DFT results

[PBEsol on HSE06 bands + spin-orbit coupling] tetragonal AlBN₂ in P4̄m2, +3% (001) biaxial strain: directionally averaged electron mobility at room temperature = 488.8 cm²/Vs, average in-plane electron mobility at room temperature (strain plane) = 565.5 cm²/Vs, out-of-plane component of the electron mobility μn under in-plane strain (300 K) = 335.5 cm²/Vs, hole mobility μh at room temperature (averaged over directions) = 48.39 cm²/Vs, average hole drift mobility in the plane of strain at room temperature = 51.43 cm²/Vs, μh (300 K, perpendicular to the strained plane) = 42.30 cm²/Vs
[DFT-PBE] TiVC2 in R-3m: ΔHf = -0.65 eV atom⁻¹
[DFT-r2SCAN] Mn2ZnAs2 in P42/nmc: effective hole mass mh* along the direction of largest mass = 3.65 m_0, vertical energy spacing from the valence band edge to the next band below = 0.00 eV, smallest vertical gap to the next band up among states near the conduction band edge = 0.04 eV, minimum VB1–VB2 splitting over states near the VBM = 0.00 eV
[DFT-r2SCAN] monoclinic LiCs₂SbS₄ in C2: mass density = 3.27 g/cm^3, E_compound − E_competing phases = 3 meV atom⁻¹, cohesive energy = 3.24 eV atom⁻¹